When MnAsS4 [C2/m, no. 12] is calculated with r2SCAN+rVV10, the unit-cell volume is 230.9 Å³, the number of formula units Z is 2 and the volume per atom is 19.24 Å³.
We ran MACE-MPA-0 (machine-learned potential) on GaAlP2 [P-4m2] and found that its unit-cell volume is 166.4 Å³ and its number of formula units Z is 2.
When Pt2Ag2B [P63/mmc, no. 194] is calculated with DFT-r2SCAN, the unit-cell volume is 145.7 Å³, the number of atoms in the cell is 10 and the volume per atom is 14.57 Å³.
We ran DFT-r2SCAN on KAu [Pm-3m, no. 221] and found that its unit-cell volume is 60.48 Å³ and its number of formula units Z is 1.